Calculated properties

According to r²SCAN, CaNiPtSi2 (calcium nickel platinum silicide) [I-4m2] has a resistivity times mean free path along worst axis of 13.5 ×10⁻¹⁶ Ω m².

At the r²SCAN level, Y2PtAl3 [R-3m] shows a resistivity times mean free path along worst axis of 17.1 ×10⁻¹⁶ Ω m².

According to r²SCAN, the Ca-Y-Cu-Zn compound CaYCuZn [P4mm] has a resistivity times mean free path along worst axis of 21.6 ×10⁻¹⁶ Ω m².

At the r²SCAN level, Sc4PdZn2Ga [R-3m] shows a resistivity times mean free path along worst axis of 15.8 ×10⁻¹⁶ Ω m².

At the r²SCAN level, the La-Pd-Zn compound La2Pd2Zn [P4/mbm] shows a resistivity times mean free path along worst axis of 21.2 ×10⁻¹⁶ Ω m².

According to r²SCAN, the Pd-Pt-Cu compound Pd9PtCu2 [P4/mmm] has a resistivity times mean free path along worst axis of 9.08 ×10⁻¹⁶ Ω m² and a spin polarisation of current of 21 %.

According to r²SCAN, the Ca-Ni-Cu compound Ca2NiCu3 [P63/mmc] has a resistivity times mean free path along worst axis of 15.5 ×10⁻¹⁶ Ω m².

At the r²SCAN level, the V-Ru-Ir-Pt compound VRuIrPt [Pmmm] shows a resistivity times mean free path along worst axis of 12.3 ×10⁻¹⁶ Ω m².

According to r²SCAN, Ca3Hf2TiAs6 [C2/m] has a resistivity times mean free path along worst axis of 74.4 ×10⁻¹⁶ Ω m².

At the r²SCAN level, the Pt-Bi compound Pt5Bi2 [C2/c] shows a resistivity times mean free path along worst axis of 22.4 ×10⁻¹⁶ Ω m².

According to r²SCAN, the Ti-Ni compound Ti2Ni [I4/mcm] has a resistivity times mean free path along worst axis of 20.5 ×10⁻¹⁶ Ω m².

At the r²SCAN level, the Mn-Ru-Ga compound MnRu5Ga6 [Immm] shows a resistivity times mean free path along worst axis of 31.1 ×10⁻¹⁶ Ω m².

According to r²SCAN, C3Hf4P3Ti2 [C2/c] has a resistivity times mean free path along worst axis of 57.2 ×10⁻¹⁶ Ω m².

According to r2SCAN+rVV10, Ca3La2YTe6 [C2/m] has a resistivity times mean free path along worst axis of 37.8 ×10⁻¹⁶ Ω m².

According to r²SCAN, Y2Ni4Al3 [Cmce] has a resistivity times mean free path along worst axis of 20.0 ×10⁻¹⁶ Ω m².

At the r²SCAN level, the Hf-Ti compound HfTi2 [P-62m] shows a resistivity times mean free path along worst axis of 21.5 ×10⁻¹⁶ Ω m².